Simulation summary

Formula; Space group; System; Method; Remark; Result; measured
W2C; #58; (100) face, terminated by half a layer of C, with W beneath; r2SCAN; -; work function 5.15 eV; W2C (phase not stated): work function 4.58 eV (Richardson constant 190 A/cm2K2)
Pt3Sc2Te3; Imm2; -; r2SCAN; -; "shear modulus 38 GPa; Young's modulus 99 GPa"; -
Cs3RbPb2Ge2; #122; -; r2SCAN+rVV10; -; volume 41.1 Å³ per atom; -
InS; R-3m; electrons; r2SCAN + SOC; -; "Seebeck coefficient at 300 K (doping 1e+18 per cm³) -277 μV/K; Seebeck coefficient at 300 K (doping 1e+19 per cm³) -109 μV/K; Seebeck coefficient at 300 K (doping 1e+20 per cm³) -29 μV/K"; -
Sc4AuZnC2; #187; -; r2SCAN; -; "colour CIELAB (L*) 75; colour CIELAB (a*) -1; colour CIELAB (b*) 1; colour CIELAB (C*) 2"; -
Fe2AgGe; #31; -; r2SCAN; -; "density 8.42 g/cm³; energy above competing phases 297 meV/atom; cohesive energy 3.77 eV/atom; states at Fermi level 0.55 per eV per atom"; -
Cs4MgCdGe2; #12; -; PET-MAD-S 1.6+D3(BJ) (machine-learned potential); -; lowest optical phonon at the zone centre (negative if imaginary) 42.99 cm⁻¹; -
RbAl(NH2)4; #85; -; r2SCAN+rVV10; -; "rms displacement along one axis at 0 K (Rb) 0.059 Å; rms displacement along one axis at 0 K (Al) 0.055 Å; rms displacement along one axis at 0 K (N) 0.077 Å; rms displacement along one axis at 0 K (H) 0.149 Å"; -
IrAs3; Im-3; O on As's site, in the growth that favours it most; r2SCAN with HSE06 band edges; -; formation energy with Fermi level in mid gap 2.03 eV; -
TiSi2C3; #156; using the TaSi2C3 cell parameters; PBEsol+DMFT; -; "largest lasting moment of a d shell in the paramagnet 0.000 μB; largest instantaneous moment of a d shell 1.460 μB"; -
CaAl2O(BO3)2; #167; aluminum-on-calcium antisite defect; HSE06; -; "transition level above valence band (+1/0) 5.02 eV; transition level below conduction band (+1/0) 1.57 eV; transition level above valence band (0/-1) 5.38 eV; transition level below conduction band (0/-1) 1.20 eV"; -
ZrNi2B2; #139; -; r2SCAN; metallic, and in good metals electrons carry most of the heat; "electronic thermal conductivity by Wiedemann Franz at 300 K 50 W/(m K); bulk over shear modulus 1.61; longitudinal sound speed 7.76 km/s; transverse sound speed 4.52 km/s; mean sound speed 5.02 km/s; Debye temperature 687 K; minimum lattice thermal conductivity 2.0 W/(m K)"; -
LiCo2Si; #225; -; WC; -; lowest optical phonon at the zone centre (negative if imaginary) 259.7 cm⁻¹; -
TlPtUSe3; #63; -; r2SCAN+rVV10; -; sizes of spin moments (with spin-orbit coupling, U) 1.64 μB; -
BaMg3Sn2; C2/m; electrons; r2SCAN + SOC; The undoped crystal's own electrons and holes change the coefficient by 10 μV/K or more up to 10²¹ per cm³ at 300 K, up to 10²¹ at 600 K and up to 10²¹ at 900 K, and the second set's often at heavier doping and lower temperature too. Those values, of which some even have their sign reversed, hang on the overlap, and on giving electrons and holes the same relaxation time. r2SCAN can close a real gap. HSE06 gives these bands no gap; "Seebeck coefficient at 300 K (doping 1e+18 per cm³) 11 μV/K; Seebeck coefficient at 300 K (doping 1e+19 per cm³) 11 μV/K; Seebeck coefficient at 300 K (doping 1e+20 per cm³) 10 μV/K; Seebeck coefficient at 300 K (doping 1e+21 per cm³) -1 μV/K"; -
WMoSe4; #35; p-type carriers; r2SCAN + SOC; The undoped crystal's own electrons and holes change the coefficient by 10 μV/K or more up to 10¹⁸ per cm³ at 900 K, and the second set's often at heavier doping and lower temperature too. Those values hang on the gap, and on giving electrons and holes the same relaxation time. r2SCAN usually makes a gap too narrow. HSE06 gives these bands a gap of 1.43 eV; "highest power factor over relaxation time (300 K) 8.1 ×10¹⁰ W/(m K² s); highest power factor over relaxation time (600 K) 23 ×10¹⁰ W/(m K² s); highest power factor over relaxation time (900 K) 38 ×10¹⁰ W/(m K² s)"; -
GdO(OH); #11; -; r2SCAN; -; theoretical band gap 4.37 eV; -
Ac2O2S; #164; -; r2SCAN; -; "field gradient Vzz (S) 1.10 ×10²¹ V/m²; field gradient's asymmetry (S) 0.00; quadrupole coupling size (S) 1.84 MHz; highest NQR line (S) 0.920 MHz"; -
RhIrGa2; #123; -; r2SCAN; -; "absorption of a small sphere in water (400 to 700 nm) 15 μm²/μm³; absorption of a small sphere in water (700 to 1350 nm) 6.8 μm²/μm³"; -
SrTa2S4O2; #5; -; r2SCAN+D3(BJ); doubtful: it includes the strain energy of another functional's geometry; energy of mixing from SrTa2O6 and SrTa2S6 in the P-31m structure -8.342 meV/atom; -
Al2STe2; #44; -; PBEsol; -; "lowest optical phonon at the zone centre (negative if imaginary) 70.53 cm⁻¹; mean lattice thermal conductivity at 300 K 6.240 W/(m K); mean lattice thermal conductivity at 300 K with a single isotope of each element 6.433 W/(m K)"; -
kesterite Ag2ZnSnTe4; -; temperature: 600, bands: hse06, carriers: holes, doping: 19; AMSET without the carriers' screening of phonons (r2SCAN's bands fitted to HSE06's, with spin-orbit coupling); -; "share of polar phonons in the pure crystal's scattering of holes at 600 K 88 %; rate at which polar phonons scatter holes in the pure crystal at 600 K 47.7 per ps; Seebeck coefficient with 10¹⁹ holes per cm³ at 600 K by AMSET 349 μV/K"; -
L12 ZrRh3; #221; -; rev-vdW-DF2; -; "isotropic shear modulus 118 GPa; isotropic Young's modulus 302 GPa; isotropic Poisson's ratio 0.276; elastic constant C11 336 GPa; elastic constant C12 170 GPa; elastic constant C13 170 GPa"; -
Ba2ZnAs2; #14; -; r2SCAN+rVV10; -; "energy above hull 106 meV/atom; cohesive energy 3.52 eV/atom; density 5.10 g/cm³"; -
MnGa2AlSe6; #15; -; HSE06; -; theoretical gap of one spin 1.72 eV; -
Ra6Zr2Ti3SnO18; P-3m1; -; HSE06; -; volume 13.9 Å³ per atom; -
Zn0.75Mg0.25Se/Ge on Ge(110); -; -; HSE06 + SOC; -; "hole barrier from the first layer into the second -1.714 eV; theoretical first layer's gap 2.550 eV; theoretical second layer's gap 0.716 eV"; -
Li5AuO4; C2/m; -; r2SCAN; -; "bulk over shear modulus 1.87; longitudinal sound speed 5.50 km/s; transverse sound speed 3.08 km/s; mean sound speed 3.42 km/s; Debye temperature 471 K; minimum lattice thermal conductivity 1.4 W/(m K)"; -
wurtzite-derived Mg2SbN3; #36; p-type carriers; r2SCAN + SOC; -; highest power factor over relaxation time (with a coefficient of at least 100 microvolt per K, 300 K) 9.0 ×10¹⁰ W/(m K² s); -
Zr2Br3Cl3; #6; -; r2SCAN+rVV10 shifted to the HSE06 gap; -; "refractive index at long wavelengths 2.87; electronic permittivity 8.21; birefringence at long wavelengths 2.174; birefringence at 589 nm 1.252; onset of direct absorption at 1 per μm 1.22 eV; theoretical onset above band gap 0.28 eV"; -
Ta5VCoSb; Pmm2; -; HSE06; -; "density of states within about 0.2 eV of the Fermi level 0.641 states/eV per atom; spin polarisation near the Fermi level 11.25 %; largest spin moment on one atom 2.175 μB"; -
FeCo5Ga4; #123; -; r2SCAN; -; formation energy -0.20 eV per atom; -